Calculated properties

Formula, Space group, Theory, Result, experiment
KLaSi, "Cmcm, #63", DFT-r2SCAN, density 2.83 g/cc; energy above the lowest-energy combination of other phases 139 meV/atom; cohesion energy 3.55 eV atom⁻¹; DOS(EF) 0.54 per eV per atom, -
GaP, "P4₂/mnm, #136", DFT-HSE06, density 3.883 g/cc; mean nearest-neighbour (NN) spacing 2.350 Å; a-axis lattice constant 6.673 Å; unit-cell parameter c 3.869 Å; avg. distance from P to its 4 NNs 2.372 Å, GaP (F-43m): density 4.14 g/cm³